monoclinic AgAu3Pt (C2/c)
functional: r²SCAN
bulk resistivity times mean free path along the axis where the product is largest: 15.0 ×10⁻¹⁶ Ω m²

hexagonal PtSiTa (P-62m)
functional: r²SCAN
bulk resistivity times mean free path along the axis where the product is largest: 27.2 ×10⁻¹⁶ Ω m²

TiRh4 (I4/m)
functional: r²SCAN
bulk resistivity times mean free path along the axis where the product is largest: 13.2 ×10⁻¹⁶ Ω m²

tetragonal Fe4GaRh2Si (P-4m2)
functional: r²SCAN
bulk resistivity times mean free path along the axis where the product is largest: 11.3 ×10⁻¹⁶ Ω m²
spin polarization of the current: 66 %

orthorhombic Hf2IrSi2 (Immm)
functional: r²SCAN
bulk resistivity times mean free path along the axis where the product is largest: 22.7 ×10⁻¹⁶ Ω m²

tetragonal ordered ScTiSb0.5As0.5 (I4mm)
functional: r²SCAN
bulk resistivity times mean free path along the axis where the product is largest: 44.9 ×10⁻¹⁶ Ω m²

TiOsGe (Ima2)
functional: r²SCAN
bulk resistivity times mean free path along the axis where the product is largest: 79.1 ×10⁻¹⁶ Ω m²

trigonal ordered Zr0.25Ti0.75As0.5P0.5 (P3m1)
functional: r²SCAN
bulk resistivity times mean free path along the axis where the product is largest: 41.9 ×10⁻¹⁶ Ω m²

La2Ir3AgAs4 (P-4m2)
functional: r²SCAN
bulk resistivity times mean free path along the axis where the product is largest: 35.6 ×10⁻¹⁶ Ω m²

tetragonal Co4Hf5Zn (P4/mmm)
functional: r²SCAN
bulk resistivity times mean free path along the axis where the product is largest: 182 ×10⁻¹⁶ Ω m²

LaMg9Zn3 (C2/m)
functional: r²SCAN
bulk resistivity times mean free path along the axis where the product is largest: 26.9 ×10⁻¹⁶ Ω m²

monoclinic IrNi3Rh4 (C2/m)
functional: r²SCAN
bulk resistivity times mean free path along the axis where the product is largest: 8.88 ×10⁻¹⁶ Ω m²
spin polarization of the current: -36 %

tetragonal MgS4Sc8 (I4/m)
functional: r²SCAN
bulk resistivity times mean free path along the axis where the product is largest: 32.9 ×10⁻¹⁶ Ω m²

tetragonal NbNi2Si4Ti (P4mm)
functional: r²SCAN
bulk resistivity times mean free path along the axis where the product is largest: 28.0 ×10⁻¹⁶ Ω m²
spin polarization of the current: 10 %

NbFeIrPt (I-4m2)
functional: r²SCAN
bulk resistivity times mean free path along the axis where the product is largest: 10.7 ×10⁻¹⁶ Ω m²
spin polarization of the current: 3 %

monoclinic As4Pd4Ti3 (Pm)
functional: r²SCAN
bulk resistivity times mean free path along the axis where the product is largest: 186 ×10⁻¹⁶ Ω m²

orthorhombic Rh6TaZn5 (Cmmm)
functional: r²SCAN
bulk resistivity times mean free path along the axis where the product is largest: 19.2 ×10⁻¹⁶ Ω m²

Hf2Pt2Cu2InAl (P-4m2)
functional: r²SCAN
bulk resistivity times mean free path along the axis where the product is largest: 22.8 ×10⁻¹⁶ Ω m²

Ba2PtRhN2 (Pmmm)
functional: r²SCAN
bulk resistivity times mean free path along the axis where the product is largest: 115 ×10⁻¹⁶ Ω m²

orthorhombic AsRuTi (Ima2)
functional: r²SCAN
bulk resistivity times mean free path along the axis where the product is largest: 66.3 ×10⁻¹⁶ Ω m²
spin polarization of the current: -12 %

tetragonal Dy9O5Sb5 (P4/n)
functional: r²SCAN
bulk resistivity times mean free path along the axis where the product is largest: 146 ×10⁻¹⁶ Ω m²

TiW2 (P-3m1)
functional: r²SCAN
bulk resistivity times mean free path along the axis where the product is largest: 9.86 ×10⁻¹⁶ Ω m²

orthorhombic BaRhZn4 (Pmma)
functional: r²SCAN
bulk resistivity times mean free path along the axis where the product is largest: 26.2 ×10⁻¹⁶ Ω m²

tetragonal Ir4La2ScSi3 (P-4m2)
functional: r²SCAN
bulk resistivity times mean free path along the axis where the product is largest: 25.9 ×10⁻¹⁶ Ω m²

hexagonal Mg3Rh2Sc3 (P-62m)
functional: r²SCAN
bulk resistivity times mean free path along the axis where the product is largest: 24.0 ×10⁻¹⁶ Ω m²

hexagonal BGa2Hf6 (P-62m)
functional: r²SCAN
bulk resistivity times mean free path along the axis where the product is largest: 41.7 ×10⁻¹⁶ Ω m²

Mg3TaIr4 (P4/mmm)
functional: r²SCAN
bulk resistivity times mean free path along the axis where the product is largest: 18.7 ×10⁻¹⁶ Ω m²

Ba5Pd2Sb (I4/mcm)
functional: r²SCAN
bulk resistivity times mean free path along the axis where the product is largest: 70.9 ×10⁻¹⁶ Ω m²
spin polarization of the current: 2 %

tetragonal Ni9Pt2Rh (P4/mmm)
functional: r²SCAN
bulk resistivity times mean free path along the axis where the product is largest: 8.18 ×10⁻¹⁶ Ω m²
spin polarization of the current: 42 %

monoclinic Pa3Pd2Si4 (C2/m)
functional: r²SCAN
bulk resistivity times mean free path along the axis where the product is largest: 38.3 ×10⁻¹⁶ Ω m²

Ca2HfTaP4 (P2/m)
functional: r²SCAN
bulk resistivity times mean free path along the axis where the product is largest: 42.3 ×10⁻¹⁶ Ω m²

Ni8ZnGe2 (C2/m)
functional: r²SCAN
bulk resistivity times mean free path along the axis where the product is largest: 12.1 ×10⁻¹⁶ Ω m²